## Zn6STe5 (space group #156), +1.5% equibiaxial strain in (10-10)
r²SCAN results
average volume per atom: 27.5 Å³ per atom